Holes in the valence band of fergusonite yttrium orthoniobate was studied in r2SCAN with spin–orbit coupling, where its Seebeck coefficient S at T = 900 K and doping concentration 1e+18 cm⁻³ equals 807 μV K⁻¹, its Seebeck coefficient S at T = 900 K and doping concentration 1e+19 cm⁻³ equals 608 μV K⁻¹, its Seebeck coefficient S at T = 900 K and doping concentration 1e+20 cm⁻³ equals 411 μV K⁻¹ and its Seebeck coefficient S at T = 900 K and doping concentration 1e+21 cm⁻³ equals 224 μV K⁻¹.

Within HSE06 with spin–orbit coupling, electrons in Sr2CaSe3 (P-3m1) is found to have a Seebeck coefficient S at T = 900 K and doping concentration 1e+18 cm⁻³ of -630 μV K⁻¹, a Seebeck coefficient S at T = 900 K and doping concentration 1e+19 cm⁻³ of -432 μV K⁻¹, a Seebeck coefficient S at T = 900 K and doping concentration 1e+20 cm⁻³ of -239 μV K⁻¹ and a Seebeck coefficient S at T = 900 K and doping concentration 1e+21 cm⁻³ of -82 μV K⁻¹.

Holes in the valence band of AgInF4 (No. 14) was studied in HSE06 with spin–orbit coupling, where its Seebeck coefficient S at T = 900 K and doping concentration 1e+18 cm⁻³ equals 799 μV K⁻¹, its Seebeck coefficient S at T = 900 K and doping concentration 1e+19 cm⁻³ equals 601 μV K⁻¹, its Seebeck coefficient S at T = 900 K and doping concentration 1e+20 cm⁻³ equals 402 μV K⁻¹ and its Seebeck coefficient S at T = 900 K and doping concentration 1e+21 cm⁻³ equals 203 μV K⁻¹.

Conduction-band electrons in ordered CaSe0.75S0.25 (No. 123) was studied in HSE06 with spin–orbit coupling, where its Seebeck coefficient S at T = 900 K and doping concentration 1e+18 cm⁻³ equals -632 μV K⁻¹, its Seebeck coefficient S at T = 900 K and doping concentration 1e+19 cm⁻³ equals -434 μV K⁻¹, its Seebeck coefficient S at T = 900 K and doping concentration 1e+20 cm⁻³ equals -241 μV K⁻¹ and its Seebeck coefficient S at T = 900 K and doping concentration 1e+21 cm⁻³ equals -86 μV K⁻¹.

Within r2SCAN with spin–orbit coupling, holes in the valence band of Zr2FePdSb2 (No. 122) (remark: The undoped crystal's own electrons and holes change the coefficient by 10 μV/K or more up to 10¹⁸ per cm³ at 600 K and up to 10¹⁹ at 900 K, and the second set's often at heavier doping and lower temperature too. Those values, of which some even have their sign reversed, hang on the gap, and on giving electrons and holes the same relaxation time. HSE06 gives these bands a gap of 1.12 eV) is found to have a Seebeck coefficient S at T = 900 K and doping concentration 1e+18 cm⁻³ of -1 μV K⁻¹, a Seebeck coefficient S at T = 900 K and doping concentration 1e+19 cm⁻³ of 483 μV K⁻¹, a Seebeck coefficient S at T = 900 K and doping concentration 1e+20 cm⁻³ of 435 μV K⁻¹ and a Seebeck coefficient S at T = 900 K and doping concentration 1e+21 cm⁻³ of 241 μV K⁻¹.

Conduction-band electrons in dirubidium carbonate (Rb2CO3) (No. 14) was studied in r2SCAN with spin–orbit coupling, where its Seebeck coefficient S at T = 900 K and doping concentration 1e+18 cm⁻³ equals -565 μV K⁻¹, its Seebeck coefficient S at T = 900 K and doping concentration 1e+19 cm⁻³ equals -368 μV K⁻¹ and its Seebeck coefficient S at T = 900 K and doping concentration 1e+20 cm⁻³ equals -182 μV K⁻¹.

Conduction-band electrons in orthorhombic strontium metaplumbate (No. 62) was studied in r2SCAN with spin–orbit coupling (remark: The undoped crystal's own electrons and holes change the coefficient by 10 μV/K or more up to 10¹⁸ per cm³ at 900 K, and the second set's often at heavier doping and lower temperature too. Those values hang on the gap, and on giving electrons and holes the same relaxation time. r2SCAN usually makes a gap too narrow), where its Seebeck coefficient S at T = 900 K and doping concentration 1e+18 cm⁻³ equals -490 μV K⁻¹, its Seebeck coefficient S at T = 900 K and doping concentration 1e+19 cm⁻³ equals -373 μV K⁻¹ and its Seebeck coefficient S at T = 900 K and doping concentration 1e+20 cm⁻³ equals -188 μV K⁻¹.

Within r2SCAN with spin–orbit coupling, holes in the valence band of Ba3Nb6Si4O26 (No. 189) (remark: The holes are so heavy that they may hop rather than move in bands, which the calculation assumes) is found to have a Seebeck coefficient S at T = 900 K and doping concentration 1e+18 cm⁻³ of 823 μV K⁻¹, a Seebeck coefficient S at T = 900 K and doping concentration 1e+19 cm⁻³ of 624 μV K⁻¹, a Seebeck coefficient S at T = 900 K and doping concentration 1e+20 cm⁻³ of 426 μV K⁻¹ and a Seebeck coefficient S at T = 900 K and doping concentration 1e+21 cm⁻³ of 222 μV K⁻¹.

Within r2SCAN with spin–orbit coupling, holes in the valence band of strontium metagermanate (SrGeO3) (No. 15) is found to have a Seebeck coefficient S at T = 900 K and doping concentration 1e+18 cm⁻³ of 809 μV K⁻¹, a Seebeck coefficient S at T = 900 K and doping concentration 1e+19 cm⁻³ of 611 μV K⁻¹, a Seebeck coefficient S at T = 900 K and doping concentration 1e+20 cm⁻³ of 412 μV K⁻¹ and a Seebeck coefficient S at T = 900 K and doping concentration 1e+21 cm⁻³ of 214 μV K⁻¹.

Conduction-band electrons in LuCOB (Ca4LuO(BO3)3) (No. 8) was studied in HSE06 with spin–orbit coupling, where its Seebeck coefficient S at T = 900 K and doping concentration 1e+18 cm⁻³ equals -570 μV K⁻¹, its Seebeck coefficient S at T = 900 K and doping concentration 1e+19 cm⁻³ equals -373 μV K⁻¹, its Seebeck coefficient S at T = 900 K and doping concentration 1e+20 cm⁻³ equals -187 μV K⁻¹ and its Seebeck coefficient S at T = 900 K and doping concentration 1e+21 cm⁻³ equals -55 μV K⁻¹.

Within HSE06 with spin–orbit coupling, conduction-band electrons in YAgSn (No. 186) is found to have a Seebeck coefficient S at T = 900 K and doping concentration 1e+18 cm⁻³ of -28 μV K⁻¹, a Seebeck coefficient S at T = 900 K and doping concentration 1e+19 cm⁻³ of -28 μV K⁻¹, a Seebeck coefficient S at T = 900 K and doping concentration 1e+20 cm⁻³ of -30 μV K⁻¹ and a Seebeck coefficient S at T = 900 K and doping concentration 1e+21 cm⁻³ of -36 μV K⁻¹.

Holes in the valence band of Rb2Pd3S4 (No. 69) was studied in r2SCAN with spin–orbit coupling (remark: The undoped crystal's own electrons and holes change the coefficient by 10 μV/K or more up to 10¹⁸ per cm³ at 900 K, and the second set's often at heavier doping and lower temperature too. Those values hang on the gap, and on giving electrons and holes the same relaxation time. r2SCAN usually makes a gap too narrow. HSE06 gives these bands a gap of 2.20 eV), where its Seebeck coefficient S at T = 900 K and doping concentration 1e+18 cm⁻³ equals 539 μV K⁻¹, its Seebeck coefficient S at T = 900 K and doping concentration 1e+19 cm⁻³ equals 611 μV K⁻¹, its Seebeck coefficient S at T = 900 K and doping concentration 1e+20 cm⁻³ equals 416 μV K⁻¹ and its Seebeck coefficient S at T = 900 K and doping concentration 1e+21 cm⁻³ equals 222 μV K⁻¹.

Electrons in K2TiHF7 (P21/m) was studied in r2SCAN with spin–orbit coupling (remark: The electrons are so heavy that they may hop rather than move in bands, which the calculation assumes), where its Seebeck coefficient S at T = 900 K and doping concentration 1e+18 cm⁻³ equals -927 μV K⁻¹, its Seebeck coefficient S at T = 900 K and doping concentration 1e+19 cm⁻³ equals -729 μV K⁻¹, its Seebeck coefficient S at T = 900 K and doping concentration 1e+20 cm⁻³ equals -530 μV K⁻¹ and its Seebeck coefficient S at T = 900 K and doping concentration 1e+21 cm⁻³ equals -330 μV K⁻¹.

Within HSE06 with spin–orbit coupling, holes in the valence band of ordered Sb2Te1.5Se1.5 (No. 8) is found to have a Seebeck coefficient S at T = 900 K and doping concentration 1e+18 cm⁻³ of 42 μV K⁻¹, a Seebeck coefficient S at T = 900 K and doping concentration 1e+19 cm⁻³ of 165 μV K⁻¹, a Seebeck coefficient S at T = 900 K and doping concentration 1e+20 cm⁻³ of 210 μV K⁻¹ and a Seebeck coefficient S at T = 900 K and doping concentration 1e+21 cm⁻³ of 78 μV K⁻¹.

Within HSE06 with spin–orbit coupling, conduction-band electrons in ZnRh2Se4 (No. 227) is found to have a Seebeck coefficient S at T = 900 K and doping concentration 1e+18 cm⁻³ of -656 μV K⁻¹, a Seebeck coefficient S at T = 900 K and doping concentration 1e+19 cm⁻³ of -485 μV K⁻¹, a Seebeck coefficient S at T = 900 K and doping concentration 1e+20 cm⁻³ of -294 μV K⁻¹ and a Seebeck coefficient S at T = 900 K and doping concentration 1e+21 cm⁻³ of -139 μV K⁻¹.

Within HSE06 with spin–orbit coupling, conduction-band electrons in BiGaO3 (No. 161) is found to have a Seebeck coefficient S at T = 900 K and doping concentration 1e+18 cm⁻³ of -679 μV K⁻¹, a Seebeck coefficient S at T = 900 K and doping concentration 1e+19 cm⁻³ of -481 μV K⁻¹, a Seebeck coefficient S at T = 900 K and doping concentration 1e+20 cm⁻³ of -286 μV K⁻¹ and a Seebeck coefficient S at T = 900 K and doping concentration 1e+21 cm⁻³ of -112 μV K⁻¹.

Within HSE06 with spin–orbit coupling, electrons in CdAlSbS (R3m) is found to have a Seebeck coefficient S at T = 900 K and doping concentration 1e+18 cm⁻³ of -416 μV K⁻¹, a Seebeck coefficient S at T = 900 K and doping concentration 1e+19 cm⁻³ of -234 μV K⁻¹ and a Seebeck coefficient S at T = 900 K and doping concentration 1e+20 cm⁻³ of -87 μV K⁻¹.

Holes in the valence band of half-Heusler HoPdBi was studied in r2SCAN with spin–orbit coupling (remark: The undoped crystal's own electrons and holes change the coefficient by 10 μV/K or more up to 10¹⁹ per cm³ at 300 K, up to 10²⁰ at 600 K and up to 10²⁰ at 900 K, and the second set's often at heavier doping and lower temperature too. Those values, of which some even have their sign reversed, hang on the gap, and on giving electrons and holes the same relaxation time. In the DFT code and without spin-orbit coupling, HSE06 gives these bands a gap of 0.15 eV), where its Seebeck coefficient S at T = 900 K and doping concentration 1e+18 cm⁻³ equals -41 μV K⁻¹, its Seebeck coefficient S at T = 900 K and doping concentration 1e+19 cm⁻³ equals -26 μV K⁻¹ and its Seebeck coefficient S at T = 900 K and doping concentration 1e+20 cm⁻³ equals 81 μV K⁻¹.

Within HSE06 with spin–orbit coupling, holes in the valence band of BaGe2P2 (No. 105) is found to have a Seebeck coefficient S at T = 900 K and doping concentration 1e+18 cm⁻³ of 533 μV K⁻¹, a Seebeck coefficient S at T = 900 K and doping concentration 1e+19 cm⁻³ of 340 μV K⁻¹, a Seebeck coefficient S at T = 900 K and doping concentration 1e+20 cm⁻³ of 177 μV K⁻¹ and a Seebeck coefficient S at T = 900 K and doping concentration 1e+21 cm⁻³ of 98 μV K⁻¹.

Holes in the valence band of dipotassium tetrabromozincate (K2ZnBr4) (No. 4) was studied in HSE06 with spin–orbit coupling, where its Seebeck coefficient S at T = 900 K and doping concentration 1e+18 cm⁻³ equals 732 μV K⁻¹, its Seebeck coefficient S at T = 900 K and doping concentration 1e+19 cm⁻³ equals 534 μV K⁻¹, its Seebeck coefficient S at T = 900 K and doping concentration 1e+20 cm⁻³ equals 337 μV K⁻¹ and its Seebeck coefficient S at T = 900 K and doping concentration 1e+21 cm⁻³ equals 149 μV K⁻¹.

Electrons in NbOBr3 (P-421m) was studied in r2SCAN with spin–orbit coupling (remark: The electrons are so heavy that they may hop rather than move in bands, which the calculation assumes), where its Seebeck coefficient S at T = 900 K and doping concentration 1e+18 cm⁻³ equals -807 μV K⁻¹, its Seebeck coefficient S at T = 900 K and doping concentration 1e+19 cm⁻³ equals -609 μV K⁻¹, its Seebeck coefficient S at T = 900 K and doping concentration 1e+20 cm⁻³ equals -411 μV K⁻¹ and its Seebeck coefficient S at T = 900 K and doping concentration 1e+21 cm⁻³ equals -218 μV K⁻¹.

Within r2SCAN with spin–orbit coupling, conduction-band electrons in gallium monotelluride (GaTe) (No. 160) (remark: The undoped crystal's own electrons and holes change the coefficient by 10 μV/K or more up to 10¹⁸ per cm³ at 600 K and up to 10¹⁹ at 900 K, and the second set's often at heavier doping and lower temperature too. Those values hang on the gap, and on giving electrons and holes the same relaxation time. r2SCAN usually makes a gap too narrow. HSE06 gives these bands a gap of 0.87 eV) is found to have a Seebeck coefficient S at T = 900 K and doping concentration 1e+18 cm⁻³ of -196 μV K⁻¹, a Seebeck coefficient S at T = 900 K and doping concentration 1e+19 cm⁻³ of -371 μV K⁻¹, a Seebeck coefficient S at T = 900 K and doping concentration 1e+20 cm⁻³ of -206 μV K⁻¹ and a Seebeck coefficient S at T = 900 K and doping concentration 1e+21 cm⁻³ of -83 μV K⁻¹.

Holes in the valence band of chromium difluoride dioxide (CrO2F2) (No. 14) was studied in r2SCAN with spin–orbit coupling (remark: The holes are so heavy that they may hop rather than move in bands, which the calculation assumes), where its Seebeck coefficient S at T = 900 K and doping concentration 1e+18 cm⁻³ equals 881 μV K⁻¹, its Seebeck coefficient S at T = 900 K and doping concentration 1e+19 cm⁻³ equals 683 μV K⁻¹, its Seebeck coefficient S at T = 900 K and doping concentration 1e+20 cm⁻³ equals 484 μV K⁻¹ and its Seebeck coefficient S at T = 900 K and doping concentration 1e+21 cm⁻³ equals 284 μV K⁻¹.

Within r2SCAN with spin–orbit coupling, holes in the valence band of HfNiSi (No. 62) (remark: The undoped crystal's own electrons and holes change the coefficient by 10 μV/K or more up to 10²⁰ per cm³ at 300 K, up to 10²¹ at 600 K and up to 10²¹ at 900 K, and the second set's often at heavier doping and lower temperature too. Those values, of which some even have their sign reversed, hang on the overlap, and on giving electrons and holes the same relaxation time. HSE06 gives these bands no gap) is found to have a Seebeck coefficient S at T = 900 K and doping concentration 1e+18 cm⁻³ of -52 μV K⁻¹, a Seebeck coefficient S at T = 900 K and doping concentration 1e+19 cm⁻³ of -52 μV K⁻¹, a Seebeck coefficient S at T = 900 K and doping concentration 1e+20 cm⁻³ of -47 μV K⁻¹ and a Seebeck coefficient S at T = 900 K and doping concentration 1e+21 cm⁻³ of 3 μV K⁻¹.